compound  space group  method  result
MgK2RbBr5  Immm  r²SCAN + SOC  spin-orbit-induced spin splitting in the valence band 0.00 meV; spin-splitting parameter α of the valence band 0.00 eV Å; conduction band spin-splitting energy 0.00 meV; spin-splitting parameter α of the conduction band 0.00 eV Å
V2SnBaO8  P-3  r²SCAN + SOC  spin-orbit-induced spin splitting in the valence band 0.00 meV; spin-splitting parameter α of the valence band 0.00 eV Å; conduction band spin-splitting energy 0.00 meV; spin-splitting parameter α of the conduction band 0.00 eV Å
Pd3PtS4  P42/m  r²SCAN + SOC  spin-orbit-induced spin splitting in the valence band 0.00 meV; spin-splitting parameter α of the valence band 0.00 eV Å; conduction band spin-splitting energy 0.00 meV; spin-splitting parameter α of the conduction band 0.00 eV Å
RhNbS4  Pmn2_1  r²SCAN + SOC  spin-orbit-induced spin splitting in the valence band 7 meV; conduction band spin-splitting energy 0.00 meV
Cs3SrAg2S7C7N7  I-42m  r²SCAN + SOC  spin-orbit-induced spin splitting in the valence band 0.00 meV; conduction band spin-splitting energy 0.00 meV
RbLiZrBr6  P-31c  r²SCAN + SOC  spin-orbit-induced spin splitting in the valence band 0.00 meV; spin-splitting parameter α of the valence band 0.00 eV Å; conduction band spin-splitting energy 0.00 meV; spin-splitting parameter α of the conduction band 0.00 eV Å
GaNaAs  C2/m  r²SCAN + SOC  spin-orbit-induced spin splitting in the valence band 0.00 meV; spin-splitting parameter α of the valence band 0.00 eV Å; conduction band spin-splitting energy 0.00 meV; spin-splitting parameter α of the conduction band 0.00 eV Å
Rb3K2NpS6  C2/m  r²SCAN + SOC  spin-orbit-induced spin splitting in the valence band 0.00 meV; spin-splitting parameter α of the valence band 0.00 eV Å; conduction band spin-splitting energy 0.00 meV; spin-splitting parameter α of the conduction band 0.00 eV Å
Cs2Ag2TiS4  P42/mcm  r²SCAN + SOC  spin-orbit-induced spin splitting in the valence band 0.00 meV; spin-splitting parameter α of the valence band 0.00 eV Å; conduction band spin-splitting energy 0.00 meV; spin-splitting parameter α of the conduction band 0.00 eV Å
Sr2SnS4  Pnma  r²SCAN + SOC  spin-orbit-induced spin splitting in the valence band 0.00 meV; spin-splitting parameter α of the valence band 0.00 eV Å; conduction band spin-splitting energy 0.00 meV; spin-splitting parameter α of the conduction band 0.00 eV Å
C8H6N2  P2_12_12_1  r²SCAN + SOC  spin-orbit-induced spin splitting in the valence band 0.00 meV; conduction band spin-splitting energy 0.00 meV
Ra2BiTaO6  C2/m  r²SCAN + SOC  spin-orbit-induced spin splitting in the valence band 0.00 meV; spin-splitting parameter α of the valence band 0.00 eV Å; conduction band spin-splitting energy 0.00 meV; spin-splitting parameter α of the conduction band 0.00 eV Å